V4AuGeN2 (space group P-6m2) / r²SCAN / free-carrier plasma frequency 2.84 eV / Fermi-surface rms average of v_F 2.86 ×10⁵ m/s / ρ_0λ product 19.2 ×10⁻¹⁶ Ω m² / min. plasma freq. 1.88 eV / maximum plasma frequency 3.21 eV / product of bulk resistivity and mean free path (ρ_0λ) along the optimal axis 15.7 ×10⁻¹⁶ Ω m²
tetragonal ordered Ga₀.₂Al₀.₈P₀.₄As₀.₆ (space group #119) / HSE / calculated bandgap energy 2.15 eV
rhombohedral Am₃ScO₆ (space group #148) / r²SCAN / DOS effective mass m_d* of the conduction band 10 mₑ / effective density of states in the conduction band at room temperature 8.4e+20 per cm³ / energy difference from the first conduction band to the next with the same spin 0.00 eV / energy offset to the CBM of the other spin channel 1.54 eV / hole effective mass m_h* 9.9 mₑ / DOS effective mass m*_DOS (holes) 12 mₑ
Ca2AuSi (space group Fm-3m) / r2SCAN+SOC / DOS near E_F (about ±0.2 eV) 0.464 states/eV per atom / mean Fermi velocity ⟨v_F⟩ 6.197 10⁵ m/s
monoclinic InYLa₂O₆ (space group #14) / r²SCAN / energy above the hull (EAH) 13 meV atom⁻¹ / cohesive energy 6.42 eV/atom / ρ_calc 6.54 g/cm^3
triclinic Ni₃Na₂O₅ (space group #2) / r2SCAN+U (remark: without scattering by spins) / κ_L along a at room temperature (BTE, r2SCAN+U) 11.13 W m-1 K-1 / b-axis κ_L at room temperature from the phonon BTE with r2SCAN+U 8.77 W m-1 K-1 / r²SCAN+U Boltzmann transport lattice thermal conductivity κ_lat along [001] at room temperature 7.42 W m-1 K-1 / maximum directional κ_L at room temperature from the r2SCAN+U phonon Boltzmann transport equation 11.75 W m-1 K-1 / average κ_L at room temperature without isotope scattering (r2SCAN+U, phonon BTE) 9.51 W m-1 K-1
orthorhombic PdTe₂ (space group #58) / r2SCAN+rVV10 / ε_1 at 633 nm -6.8 / imaginary part of the relative permittivity at 633 nm 15
rhombohedral Ni₃PtSr₂ (space group #166) / HSE / mean atomic volume 17.6 Å^3/atom
monoclinic SnNa₂Se₃ (space group #12) / r2SCAN+rVV10 / Bader volume averaged over Na sites 9.5 Å3 / Bader volume averaged over Sn sites 16.9 Å3 / Bader volume averaged over Se sites 36.2 Å3
CaV2O4 (space group P21/c) / r2SCAN+U / energy above the hull (EAH) 0.0 meV atom⁻¹ / ρ_calc 4.61 g/cm^3
rhombohedral Cd₃Ag₂P₁₀ (space group #160), vacant P site (Va_P), site 9b at 0.18 0.82 0.24, in the growth that favours it most / r2SCAN with HSE06 band edges / midgap formation energy 1.57 eV
orthorhombic Cm₂S₃ (space group #62) / HSE / calculated direct band gap 1.32 eV / calculated band gap including spin-orbit coupling 1.22 eV
triclinic WVMg₂O₆ (space group #1) / r2SCAN+U shifted to the HSE06 gap / index of refraction at 32° to the b-axis for a wavelength of 589 nm 2.24 / index of refraction at 56° to the a-axis for a wavelength of 589 nm 2.22 / index of refraction at 35° to the a-axis for a wavelength of 589 nm 2.73
(0001)-oriented hexagonal Ni₅Y surface (space group #191), top layer 3 Ni, then YNi₂ / r²SCAN / WF 4.70 eV
tetragonal SnRh₂SrAs (space group #129) / r²SCAN / mean atomic volume 20.1 Å^3/atom
Cs4ZrTe4 (space group P42/nmc) / r2SCAN+rVV10 / principal component of the electric field gradient at the cesium site 2.96 ×10²¹ V/m² / EFG asymmetry parameter η at the Cs site 0.98 / Cs quadrupolar coupling magnitude 0.246 MHz / highest-frequency Cs NQR line 0.047 MHz / principal component of the electric field gradient at the zirconium site 1.77 ×10²¹ V/m² / EFG asymmetry parameter η at the Zr site 0.00
orthorhombic Zr₃Te (space group #38) / GGA-PBEsol / total magnetic moment per atom 0.00 μB/atom
RbCa2Ta3O10 (space group P4/mmm) / r²SCAN / shear modulus 35.7 GPa / elastic modulus (E) 95.9 GPa / Poisson's ratio ν 0.35 / ρ_calc 6.27 g/cm^3 / hydrostatic bulk modulus 94.5 GPa / universal anisotropy index A^U 18
tetragonal ZnY₂O₂ (space group #139) / r2SCAN, for the best-conducting or the mean polarisation / lowest plasmon resonance energy (max-conductivity or avg. polarization) 3.35 eV
OII-HfO₂, native Hf interstitial (Hfᵢ) / r2SCAN with HSE06 band edges (remark: further charges may be stable) / transition level ε(+4/+3) measured from the VBM 2.58 eV / transition level ε(+4/+3) measured down from the CBM 2.40 eV / transition level ε(+3/+2) measured from the VBM 2.94 eV / transition level ε(+3/+2) measured down from the CBM 2.04 eV
orthorhombic InMnBr₃ (space group #62) / r2SCAN+U+rVV10 shifted to the HSE06 gap / n(0) 2.22 / high-frequency dielectric constant 4.92 / index of refraction n for 589 nm light 2.35 / static electronic birefringence 0.030 / Δn(589 nm) 0.072 / direct-transition absorption onset at α = 1 × 10⁴ cm⁻¹ 2.87 eV
tetragonal VLi₂KO₄ (space group #121) / r²SCAN / avg. Bader charge (K) 0.83 e / avg. Bader charge (Li) 0.91 e / avg. Bader charge (V) 2.24 e / avg. Bader charge (O) -1.22 e
tetragonal SnZnCuAgTe₄ (space group #82), at 300 K / r2SCAN+rVV10 / κ_L,a 3.6 W m-1 K-1 / phonon thermal conductivity along b 3.6 W m-1 K-1 / lattice thermal conductivity along [001] 3.0 W m-1 K-1
orthorhombic CoCrV₆ (space group #65) / r²SCAN (remark: metallic, and in good metals electrons carry most of the heat) / K/G 3.57 / longitudinal wave velocity 6.27 km/s / shear-wave speed c_s 2.83 km/s / Debye velocity 3.19 km/s / Debye temperature 410 K / minimum lattice thermal conductivity 1.2 W m-1 K-1